Computed values

r²SCAN+U predicts that MnGaTaO6 [P42nm] has a ⟨μ_spin(Mn)⟩ including induced moments of 3 μB.
DFT-r2SCAN gives ZrCo2Pt [P4/mmm] a ⟨μ_spin(Co)⟩ including induced moments of 0.90 μB.
DFT-r2SCAN predicts that FeRhSbO6 [P-31c] has a ⟨μ_spin(Fe)⟩ including induced moments of 7.18 μB.
DFT-r2SCAN gives CsCr3S3 [P63/m] a ⟨μ_spin(Cr)⟩ including induced moments of 3.44 μB.
DFT-r2SCAN gives Ba3La2Cr2Ti3O15 [Cmmm] a ⟨μ_spin(Cr)⟩ including induced moments of 2.93 μB.
r²SCAN+U predicts that NiThF6 [Fm-3m] has a ⟨μ_spin(Ni)⟩ including induced moments of 2 μB.
DFT-r2SCAN predicts that Ba2Nd2Cu2Ti2O11 [P4/mmm] has a ⟨μ_spin(Cu)⟩ including induced moments of 0.63 μB.
r²SCAN+U gives K2WF6 [C2/m] a ⟨μ_spin(W)⟩ including induced moments of 2 μB.
DFT-r2SCAN predicts that HgRhTeO6 [C2/c] has a ⟨μ_spin(Rh)⟩ including induced moments of 1 μB.
DFT-r2SCAN predicts that CuGeO3 [R-3] has a ⟨μ_spin(Cu)⟩ including induced moments of 0.88 μB.
DFT-r2SCAN gives PdTaF6 [I4/mmm] a ⟨μ_spin(Pd)⟩ including induced moments of 1 μB.
r²SCAN+U+rVV10 predicts that Cu(OH)Cl [P21/c] has a ⟨μ_spin(Cu)⟩ including induced moments of 1 μB.